DFT results

r²SCAN gives intermetallic NbAuZn$_2$ (space group P4/mmm) an imaginary part of the dielectric constant due to interband transitions at 3 eV of 15 and an imaginary part of the dielectric constant due to interband transitions at 5 eV of 9.1.
r²SCAN predicts that intermetallic HfFePdAl (space group F-43m) has an imaginary part of the dielectric constant due to interband transitions at 0.5 eV of 77, an imaginary part of the dielectric constant due to interband transitions at 0.75 eV of 45, an imaginary part of the dielectric constant due to interband transitions at 1 eV of 31, an imaginary part of the dielectric constant due to interband transitions at 1.25 eV of 24, an imaginary part of the dielectric constant due to interband transitions at 1.5 eV of 20 and an imaginary part of the dielectric constant due to interband transitions at 2 eV of 15.
r²SCAN gives SrPd4In6 (space group P-6m2) an imaginary part of the dielectric constant due to interband transitions at 3 eV of 7.7 and an imaginary part of the dielectric constant due to interband transitions at 5 eV of 5.1.
r²SCAN predicts that intermetallic MgRhPd$_6$ (space group P4/mmm) has an imaginary part of the dielectric constant due to interband transitions at 3 eV of 11 and an imaginary part of the dielectric constant due to interband transitions at 5 eV of 5.3.
r²SCAN gives intermetallic BaCu$_5$In$_2$ (space group Immm) an imaginary part of the dielectric constant due to interband transitions at 3 eV of 7.7 and an imaginary part of the dielectric constant due to interband transitions at 5 eV of 4.5.
r²SCAN gives hafnium phosphide (Hf$_5$P$_6$) (space group C2/m) an imaginary part of the dielectric constant due to interband transitions at 3 eV of 12 and an imaginary part of the dielectric constant due to interband transitions at 5 eV of 10.
r²SCAN predicts that intermetallic La$_4$Ag$_3$Au (space group Pm) has an imaginary part of the dielectric constant due to interband transitions at 3 eV of 7.1 and an imaginary part of the dielectric constant due to interband transitions at 5 eV of 4.6.
r²SCAN predicts that TiNb2Sn (space group P4/mmm) has an imaginary part of the dielectric constant due to interband transitions at 0.5 eV of 58, an imaginary part of the dielectric constant due to interband transitions at 0.75 eV of 50, an imaginary part of the dielectric constant due to interband transitions at 1 eV of 39, an imaginary part of the dielectric constant due to interband transitions at 1.25 eV of 37, an imaginary part of the dielectric constant due to interband transitions at 1.5 eV of 32 and an imaginary part of the dielectric constant due to interband transitions at 2 eV of 26.
r²SCAN gives Sc2IrGa3 (space group Fmmm) an imaginary part of the dielectric constant due to interband transitions at 0.5 eV of 47, an imaginary part of the dielectric constant due to interband transitions at 0.75 eV of 34, an imaginary part of the dielectric constant due to interband transitions at 1 eV of 26, an imaginary part of the dielectric constant due to interband transitions at 1.25 eV of 24, an imaginary part of the dielectric constant due to interband transitions at 1.5 eV of 22 and an imaginary part of the dielectric constant due to interband transitions at 2 eV of 23.
r²SCAN gives vanadium molybdenum silicide (VMo$_2$Si) (space group Ama2) an imaginary part of the dielectric constant due to interband transitions at 0.5 eV of 56, an imaginary part of the dielectric constant due to interband transitions at 0.75 eV of 48, an imaginary part of the dielectric constant due to interband transitions at 1 eV of 51, an imaginary part of the dielectric constant due to interband transitions at 1.25 eV of 41, an imaginary part of the dielectric constant due to interband transitions at 1.5 eV of 39 and an imaginary part of the dielectric constant due to interband transitions at 2 eV of 37.
r²SCAN gives intermetallic Sr$_2$Mg$_2$Zn$_3$ (space group C2/m) an imaginary part of the dielectric constant due to interband transitions at 3 eV of 6.0 and an imaginary part of the dielectric constant due to interband transitions at 5 eV of 2.7.
r²SCAN predicts that C1 F1 La2 (space group R3m) has an imaginary part of the dielectric constant due to interband transitions at 3 eV of 10 and an imaginary part of the dielectric constant due to interband transitions at 5 eV of 4.0.
r²SCAN predicts that L10 PdAu (space group P4/mmm) has an imaginary part of the dielectric constant due to interband transitions at 3 eV of 12 and an imaginary part of the dielectric constant due to interband transitions at 5 eV of 5.0.
r²SCAN predicts that intermetallic Sr$_4$PdPt (space group P4/mmm) has an imaginary part of the dielectric constant due to interband transitions at 3 eV of 2.9 and an imaginary part of the dielectric constant due to interband transitions at 5 eV of 4.6.
r²SCAN predicts that intermetallic CaMgIr (space group Pnma) has an imaginary part of the dielectric constant due to interband transitions at 0.5 eV of 45, an imaginary part of the dielectric constant due to interband transitions at 0.75 eV of 31, an imaginary part of the dielectric constant due to interband transitions at 1 eV of 25, an imaginary part of the dielectric constant due to interband transitions at 1.25 eV of 26, an imaginary part of the dielectric constant due to interband transitions at 1.5 eV of 24 and an imaginary part of the dielectric constant due to interband transitions at 2 eV of 19.
r²SCAN predicts that manganese rhodium arsenide (MnRhAs$_2$) (space group P-3m1) has an imaginary part of the dielectric constant due to interband transitions at 0.5 eV of 41, an imaginary part of the dielectric constant due to interband transitions at 0.75 eV of 37, an imaginary part of the dielectric constant due to interband transitions at 1 eV of 31, an imaginary part of the dielectric constant due to interband transitions at 1.25 eV of 24, an imaginary part of the dielectric constant due to interband transitions at 1.5 eV of 20 and an imaginary part of the dielectric constant due to interband transitions at 2 eV of 16.
r²SCAN gives intermetallic Ca$_2$ZnAl$_7$ (space group P4mm) an imaginary part of the dielectric constant due to interband transitions at 0.5 eV of 40, an imaginary part of the dielectric constant due to interband transitions at 0.75 eV of 31, an imaginary part of the dielectric constant due to interband transitions at 1 eV of 25, an imaginary part of the dielectric constant due to interband transitions at 1.25 eV of 24, an imaginary part of the dielectric constant due to interband transitions at 1.5 eV of 22 and an imaginary part of the dielectric constant due to interband transitions at 2 eV of 34.
r²SCAN predicts that Ti5VRu6 (space group Immm) has an imaginary part of the dielectric constant due to interband transitions at 0.5 eV of 29, an imaginary part of the dielectric constant due to interband transitions at 0.75 eV of 28, an imaginary part of the dielectric constant due to interband transitions at 1 eV of 21, an imaginary part of the dielectric constant due to interband transitions at 1.25 eV of 21, an imaginary part of the dielectric constant due to interband transitions at 1.5 eV of 23 and an imaginary part of the dielectric constant due to interband transitions at 2 eV of 39.
r²SCAN gives strontium magnesium gallium germanide (Sr$_2$MgGa$_3$Ge$_4$) (space group P-4m2) an imaginary part of the dielectric constant due to interband transitions at 3 eV of 20 and an imaginary part of the dielectric constant due to interband transitions at 5 eV of 6.6.
r²SCAN gives magnesium rhodium silicide (MgRh$_2$Si) (space group P4/mmm) an imaginary part of the dielectric constant due to interband transitions at 0.5 eV of 19, an imaginary part of the dielectric constant due to interband transitions at 0.75 eV of 17, an imaginary part of the dielectric constant due to interband transitions at 1 eV of 19, an imaginary part of the dielectric constant due to interband transitions at 1.25 eV of 25, an imaginary part of the dielectric constant due to interband transitions at 1.5 eV of 21 and an imaginary part of the dielectric constant due to interband transitions at 2 eV of 16.
r²SCAN gives intermetallic Sr$_2$IrPtZn$_6$ (space group Fm-3m) an imaginary part of the dielectric constant due to interband transitions at 3 eV of 13 and an imaginary part of the dielectric constant due to interband transitions at 5 eV of 7.7.
r²SCAN gives intermetallic CaIrGa$_4$ (space group Cmcm) an imaginary part of the dielectric constant due to interband transitions at 3 eV of 14 and an imaginary part of the dielectric constant due to interband transitions at 5 eV of 6.3.
r²SCAN predicts that calcium platinum phosphide (CaPtP$_2$) (space group P2/m) has an imaginary part of the dielectric constant due to interband transitions at 0.5 eV of 4.8, an imaginary part of the dielectric constant due to interband transitions at 0.75 eV of 3.7, an imaginary part of the dielectric constant due to interband transitions at 1 eV of 3.6, an imaginary part of the dielectric constant due to interband transitions at 1.25 eV of 5.6, an imaginary part of the dielectric constant due to interband transitions at 1.5 eV of 13 and an imaginary part of the dielectric constant due to interband transitions at 2 eV of 13.
r²SCAN predicts that strontium platinum silicide (Sr$_3$Pt$_2$Si$_2$) (space group Immm) has an imaginary part of the dielectric constant due to interband transitions at 0.5 eV of 54, an imaginary part of the dielectric constant due to interband transitions at 0.75 eV of 45, an imaginary part of the dielectric constant due to interband transitions at 1 eV of 28, an imaginary part of the dielectric constant due to interband transitions at 1.25 eV of 21, an imaginary part of the dielectric constant due to interband transitions at 1.5 eV of 14 and an imaginary part of the dielectric constant due to interband transitions at 2 eV of 11.
r²SCAN gives Ca2Rh5AlB2 (space group P4/mbm) an imaginary part of the dielectric constant due to interband transitions at 0.5 eV of 77, an imaginary part of the dielectric constant due to interband transitions at 0.75 eV of 35, an imaginary part of the dielectric constant due to interband transitions at 1 eV of 26, an imaginary part of the dielectric constant due to interband transitions at 1.25 eV of 16, an imaginary part of the dielectric constant due to interband transitions at 1.5 eV of 14 and an imaginary part of the dielectric constant due to interband transitions at 2 eV of 15.
r²SCAN predicts that CaPtAu3 (space group Cmcm) has an imaginary part of the dielectric constant due to interband transitions at 3 eV of 10 and an imaginary part of the dielectric constant due to interband transitions at 5 eV of 5.4.
r²SCAN gives intermetallic Sr$_2$Pt$_3$Al$_9$ (space group Cmcm) an imaginary part of the dielectric constant due to interband transitions at 0.5 eV of 25, an imaginary part of the dielectric constant due to interband transitions at 0.75 eV of 18, an imaginary part of the dielectric constant due to interband transitions at 1 eV of 6.6, an imaginary part of the dielectric constant due to interband transitions at 1.25 eV of 5.7, an imaginary part of the dielectric constant due to interband transitions at 1.5 eV of 13 and an imaginary part of the dielectric constant due to interband transitions at 2 eV of 24.
r²SCAN gives strontium copper zinc arsenide (Sr$_2$Cu$_3$ZnAs$_4$) (space group P-4m2) an imaginary part of the dielectric constant due to interband transitions at 0.5 eV of 10, an imaginary part of the dielectric constant due to interband transitions at 0.75 eV of 10, an imaginary part of the dielectric constant due to interband transitions at 1 eV of 8.1, an imaginary part of the dielectric constant due to interband transitions at 1.25 eV of 5.4, an imaginary part of the dielectric constant due to interband transitions at 1.5 eV of 5.2 and an imaginary part of the dielectric constant due to interband transitions at 2 eV of 7.3.
r²SCAN predicts that C1 Hf6 O1 (space group C2/m) has an imaginary part of the dielectric constant due to interband transitions at 0.5 eV of 42, an imaginary part of the dielectric constant due to interband transitions at 0.75 eV of 30, an imaginary part of the dielectric constant due to interband transitions at 1 eV of 29, an imaginary part of the dielectric constant due to interband transitions at 1.25 eV of 29, an imaginary part of the dielectric constant due to interband transitions at 1.5 eV of 25 and an imaginary part of the dielectric constant due to interband transitions at 2 eV of 20.
r²SCAN gives YSc2Zr (space group Amm2) an imaginary part of the dielectric constant due to interband transitions at 0.5 eV of 41, an imaginary part of the dielectric constant due to interband transitions at 0.75 eV of 35, an imaginary part of the dielectric constant due to interband transitions at 1 eV of 30, an imaginary part of the dielectric constant due to interband transitions at 1.25 eV of 25, an imaginary part of the dielectric constant due to interband transitions at 1.5 eV of 25 and an imaginary part of the dielectric constant due to interband transitions at 2 eV of 26.
r²SCAN gives intermetallic V$_6$FeIn (space group Pm-3) an imaginary part of the dielectric constant due to interband transitions at 0.5 eV of 111, an imaginary part of the dielectric constant due to interband transitions at 0.75 eV of 77, an imaginary part of the dielectric constant due to interband transitions at 1 eV of 74, an imaginary part of the dielectric constant due to interband transitions at 1.25 eV of 50, an imaginary part of the dielectric constant due to interband transitions at 1.5 eV of 44 and an imaginary part of the dielectric constant due to interband transitions at 2 eV of 26.
r²SCAN gives intermetallic TaRu$_2$Zn (space group P4/mmm) an imaginary part of the dielectric constant due to interband transitions at 0.5 eV of 44, an imaginary part of the dielectric constant due to interband transitions at 0.75 eV of 37, an imaginary part of the dielectric constant due to interband transitions at 1 eV of 21, an imaginary part of the dielectric constant due to interband transitions at 1.25 eV of 10, an imaginary part of the dielectric constant due to interband transitions at 1.5 eV of 9.1 and an imaginary part of the dielectric constant due to interband transitions at 2 eV of 16.